AlInCu2Se4 (I-4, no. 82) (-0.75% biaxial strain in the (001) plane) was studied in DD-PBE0, where its theoretical E_gap equals 1.20 eV.